Simulation summary

crystal  symmetry  functional  remark  result
GaCoMn₂  P4/nmm  r2SCAN  -  unit-cell volume (8 atoms) 103.6 Å³; volume per atom 12.95 Å³
LiGeSb  P6₃mc  HSE06  -  cell volume 143.6 Å³; number of atoms in the cell 6
SnSrNa₂S₄  I4̄2m  r2SCAN  -  cell volume V (16 atoms) 407.4 Å³
MoB₃  R3̄m  PBEsol  -  conventional cell volume (hexagonal axes) 217.2 Å³; number of formula units Z 6
ScRbS₂  P6₃/mmc  PBEsol  -  cell volume 188.0 Å³; number of atoms in the cell 8
Mn₆Pt₂Fe  C2/m  PBEsol  not the ground state; doubtful  conventional cell volume 213.5 Å³; number of formula units Z 2
elpasolite AlLiK₂F₆  -  r2SCAN+rVV10  -  unit-cell volume (40 atoms) 469.2 Å³
ThCs₂Cl₄Br₂  C2/m  r2SCAN+D3(BJ)+SOC  -  cell volume 630.3 Å³; number of atoms in the cell 18
MoPb₂CsF₈  P1̄  r2SCAN+U  -  unit cell volume (Z = 1) 221.2 Å³
Zr2VN3  C2/m  HSE06  -  unit-cell volume (Z = 2) 135.0 Å³; volume per atom 11.25 Å³
Co₆MgAs₃P  P6̄m2  PBE  -  unit-cell volume 137.8 Å³; number of atoms in the cell 11
Au₆SrBa₃  Amm2  PBEsol  -  cell volume V 572.6 Å³; number of formula units Z 2
AlIn₅As₆  Cm  MACE-MPA-0 (machine-learned potential)  -  cell volume V (24 atoms) 684.8 Å³
AuRh₂La₂  Cmmm  r2SCAN  -  unit cell volume 232.1 Å³; number of atoms in the cell 10
RhCo₃Ca₆O₁₂  R3̄  r2SCAN+U  -  unit-cell volume (hexagonal axes) 764.9 Å³; number of atoms in the cell 66
KGeCO₇P  P2₁  r2SCAN  -  conventional cell volume (22 atoms) 281.6 Å³
Ga₇In₈FeSb₁₆  I4̄2m  r2SCAN+rVV10  -  cell volume V (Z = 2) 2008 Å³
Ni₄B₃  Pnma  r2SCANh  -  cell volume (Z = 4) 227.4 Å³
RbLaTeSe  R3m  r2SCAN+rVV10  -  conventional cell volume (hexagonal axes, Z = 3) 442.6 Å³
GaIr₂Ca₂Si  P4mm  PBEsol  -  volume of the conventional unit cell 119.7 Å³; number of atoms in the cell 6
VMn₅Ni₂O₁₂  C2/m  PBE+U  -  unit cell volume (Z = 2) 411.6 Å³; volume per atom 10.29 Å³
triclinic WCuO₄  -  MS2  -  unit cell volume 134.3 Å³; number of atoms in the cell 12
LaRbPo₂  R3̄m  r2SCAN+rVV10  -  conventional cell volume (hexagonal axes, 12 atoms) 514.1 Å³
Ba4In8AsP7  P3m1  r2SCAN+rVV10  -  cell volume V (20 atoms) 559.6 Å³
Zr2Ru3Ga9  Cmcm  r2SCAN  -  unit-cell volume (Z = 4) 879.8 Å³
Cr5Ge3  I4/mcm  SCAN  -  unit cell volume 455.7 Å³; number of formula units Z 4
pyrite-type PtP₂  -  HSEsol  -  cell volume V (Z = 4) 181.6 Å³
Na₃SbAs₂F₁₈  P312  r2SCAN  -  unit cell volume (24 atoms) 329.3 Å³
ZrSi₂  Cmcm  PBE  -  unit cell volume (Z = 4) 201.4 Å³
ZrHfSe₃Te  P3m1  rVV10  -  conventional cell volume (6 atoms) 163.5 Å³; volume per atom 27.25 Å³
Sc4AlN5  P63/mmc  r2SCAN  -  cell volume V (20 atoms) 216.4 Å³
Sc₂N  P6₃mc  PET-OMAD-S (machine-learned potential)  -  unit cell volume (6 atoms) 93.43 Å³